Simulation summary

Crystal; Symmetry; System; Method; Smaller of the magnetic-ion shares of the valence and conduction band edge states in DMFT, taken as 0 when no gap exists or a wide band sets it [%]
TiVAs2; P-3m1; double counting: fixed, kelvin: 600; PBEsol+DMFT at 600 K with a fixed double counting; 0.0